First-principles data

orthorhombic lithium niobium oxide (LiNb$_2$O$_5$) (Pnma)
functional: r²SCAN
formation energy per atom: -2.7 eV atom⁻¹

cubic GaB$_3$P$_4$ (P-43m)
functional: DFT-LDA
remark: doubtful: it includes the strain energy of another functional's geometry
formation energy per atom: -0.2 eV atom⁻¹

trigonal ordered K$_{1.5}$Na$_{0.5}$CrO$_4$ (P-3m1)
functional: r²SCAN
formation energy per atom: -2.1 eV atom⁻¹

tetragonal Ti$_3$Ru$_2$Al intermetallic (P4/mmm)
functional: PET-OMat-S (machine-learned potential)
formation energy per atom: -0.6 eV atom⁻¹

Mg2PdPtTe2 (P-4m2)
functional: r²SCAN
formation energy per atom: -0.7 eV atom⁻¹

cubic lutetium gallium sulfide (Lu$_4$GaS$_8$) (F-43m)
functional: GGA-PBE
formation energy per atom: -1.6 eV atom⁻¹

YAl2Ge2 (P-3m1)
functional: r²SCAN
formation energy per atom: -0.5 eV atom⁻¹

monoclinic titanium nitride (Ti$_9$N) (C2/m)
functional: r²SCAN
formation energy per atom: -0.4 eV atom⁻¹